First-principles data

GGA-PBEsol run on CoMoN2 (P63/mmc) finished: unit cell volume = 74.32 Å³, number of atoms in the cell = 8